Sr2Ta2O7 in Cmc21 by r2SCAN with spin–orbit coupling → VB spin splitting 0.00 meV, conduction-band spin splitting 0.00 meV, SOC-induced spin-splitting parameter α (conduction band) 0.06 eV Å